Simulation summary

PBEsol gives trigonal Ca3SeTe2 (P-3m1, #164) a cell volume (Z = 1) of 174.5 Å³ and a volume per atom of 29.09 Å³.
HSE06 gives trigonal K2PbSe2 (P-3m1, #164) a volume of the unit cell (5 atoms) of 166.8 Å³.
PBE predicts that tetragonal MoRhAl2 (P4/mmm, #123) has a volume of the conventional unit cell of 57.94 Å³ and a number of formula units Z of 1.
r2SCAN gives orthorhombic RuTeSe (Pmn21, #31) a volume of the unit cell (6 atoms) of 124.6 Å³ and a volume per atom of 20.76 Å³.